Calculated properties

orthorhombic Mg3O5Zn2 (No. 71) by r²SCAN -> conventional cell volume 189.4 Å³, number of atoms in the cell 20
Sm3VO7 (P21/c) by r²SCAN -> volume of the unit cell (44 atoms) 633.2 Å³
tetragonal BeMgO4Zn2 (No. 121) by rMS-RPBEl -> volume of the unit cell 171.9 Å³, number of formula units Z 2, volume per atom 10.74 Å³
triclinic O20PuTh9 (No. 2) by r²SCAN+U -> cell volume 435.3 Å³, number of formula units Z 1
trigonal BaTa2O6 (barium metatantalate) (No. 162) by r²SCAN+rVV10 -> unit-cell volume 138.8 Å³, number of atoms in the cell 9
CH3Cl3Te (P21/c) by r²SCAN+rVV10 -> volume of the unit cell (32 atoms) 589.1 Å³
tetragonal Hf3Mo4 (No. 139) by PET-MAD-S 1.6 (machine-learned potential) -> volume of the unit cell (Z = 2) 250.1 Å³
AlBP2 (P-4m2) by MACE-MPA-0 (machine-learned potential) -> unit cell volume (Z = 1) 63.06 Å³
tetragonal CdHgMgS4Zn (No. 82) by r²SCAN -> cell volume V 371.7 Å³, number of atoms in the cell 16
orthorhombic Ba2Bi2Mg (No. 36) by HSE -> unit cell volume (20 atoms) 807.6 Å³
monoclinic GeS4Tl4 (No. 9) by r²SCAN+rVV10 -> unit-cell volume (36 atoms) 982.8 Å³, volume per atom 27.30 Å³
tetragonal As2Pd2Sr (No. 139) by MACE-MPA-0 (machine-learned potential) -> unit cell volume (Z = 2) 203.4 Å³
monoclinic GaLa2Pt (No. 11) by r²SCAN -> cell volume 214.8 Å³, number of atoms in the cell 8
orthorhombic CaNi2Si (No. 59) by r²SCAN+rVV10 -> unit cell volume (8 atoms) 132.8 Å³
trigonal Cd2MgS2Te (No. 156) by DFT-LDA -> unit cell volume (Z = 1) 155.9 Å³
triclinic C6Cs4O14 (No. 1) by r²SCAN -> cell volume V (24 atoms) 469.4 Å³
CuInS2 (Pmn21) by PET-MAD-S 1.6 (machine-learned potential) -> unit cell volume 170.3 Å³, number of atoms in the cell 8, volume per atom 21.29 Å³
tetragonal AlBa2Mg3Sn4 (No. 115) by r²SCAN -> unit-cell volume 287.4 Å³, number of atoms in the cell 10
hexagonal FeS (ferrous sulfide) (No. 194) by GGA-PBEsol -> cell volume V 46.76 Å³, number of atoms in the cell 4
antiperovskite InNSc3 by GGA-PBE -> conventional cell volume 89.54 Å³, number of atoms in the cell 5, volume per atom 17.91 Å³
rhombohedral PtSe6SnZr (No. 146) by rev-vdW-DF2 -> unit cell volume (hexagonal axes, 27 atoms) 669.9 Å³
monoclinic CMgO5Si (No. 4) by r²SCAN+rVV10 -> unit cell volume (Z = 10) 830.4 Å³
rhombohedral BaTl6 (No. 148) by r²SCAN -> cell volume V (hexagonal axes) 669.7 Å³, number of formula units Z 3
monoclinic Ge2O6Zr (No. 8) by OFR2 -> conventional cell volume (18 atoms) 197.2 Å³, volume per atom 10.96 Å³
tetragonal C4NbW3 (No. 123) by GGA-PBE -> unit cell volume (8 atoms) 85.12 Å³, volume per atom 10.64 Å³
trigonal Al2Cu (No. 164) by DFT-LDA -> conventional cell volume (3 atoms) 41.57 Å³
monoclinic O8SbScV2 (No. 3) by GGA-PBEsol -> unit cell volume (12 atoms) 232.0 Å³, volume per atom 19.33 Å³
orthorhombic NOBr (nitrosyl bromide) (No. 62) by r²SCAN+D4 -> unit-cell volume (12 atoms) 270.2 Å³
monoclinic CoNb2Ru5Ta2 (No. 8) by r²SCAN -> volume of the unit cell (Z = 2) 300.5 Å³
cubic FeO (ferrous oxide) (No. 225) by r²SCAN+U, at 300 K with vibrations -> unit-cell volume (8 atoms) 84.16 Å³
Mg2AgInSe4 (Cm) by Hartree-Fock -> cell volume V (Z = 2) 469.6 Å³, volume per atom 29.35 Å³
CdBe4S2Se3 (Imm2) by r²SCAN -> unit cell volume 359.9 Å³, number of formula units Z 2, volume per atom 17.99 Å³